Calculated properties

According to r2SCAN, LuNbN2 (space group P63/mmc) has a linear pressure coefficient of E_g of -11.0 meV/GPa, a theoretical band gap volume deformation potential of 2.88 eV, a theoretical V(∂E_g^dir/∂V) of 1.25 eV and a bulk modulus B of 261 GPa.

At the r2SCAN level, AlCuYb (space group #189) shows a spectral width of the indefinite-permittivity range of 0.00 eV and an interband ε_2 averaged over 800–2500 nm of 46.

At the r2SCANh level, rock-salt KBr (space group Fm-3m) shows a formation enthalpy of -2.01 eV atom⁻¹. Measurements on it find a formation enthalpy of -392.17 kJ/mol (298 K).

According to HSE06+SOC, holes in CuCaP (space group #194) has a S at carrier concentration 1e+18 cm⁻³ and T = 600 K of 261 μV K⁻¹, a S at carrier concentration 1e+19 cm⁻³ and T = 600 K of 274 μV K⁻¹ and a S at carrier concentration 1e+20 cm⁻³ and T = 600 K of 116 μV K⁻¹.